C14H16Ag2F6N6O8S2 (space group C2/m) | r2SCAN+rVV10 | EFG tensor eigenvalue Vzz for Ag -15.6 ×10²¹ V/m² | (Vxx − Vyy)/Vzz at the Ag site 0.75 | EFG tensor eigenvalue Vzz for S 2.20 ×10²¹ V/m² | (Vxx − Vyy)/Vzz at the S site 0.03 | S quadrupolar coupling magnitude 3.70 MHz | position of the highest-frequency peak in the sulfur NQR spectrum 1.85 MHz
H2V (101) (space group I4/mmm) | r2SCAN | vacuum work function 4.30 eV